Calculated properties

Li2Zn2W2O9 in P-3c1 by r²SCAN -> cell volume 323.7 Å³, number of atoms in the cell 30
Sn₄Si₉C in Cm, #8 by GGA-PBEsol -> cell volume (28 atoms) 597.8 Å³
Co₃Fe in Pm3̄m, #221 by GGA-PBE (remark: not the ground state; doubtful) -> cell volume 44.84 Å³, number of formula units Z 1, volume per atom 11.21 Å³
Y2GeSiO7 in Cm by MACE-MPA-0 (machine-learned potential) -> cell volume (22 atoms) 307.5 Å³